Calculated properties

[r²SCAN] tetragonal Ni2B [No. 140], +2% biaxial strain in the (001) plane: perpendicular strain ε_⊥ along the (001) normal = -1.792 %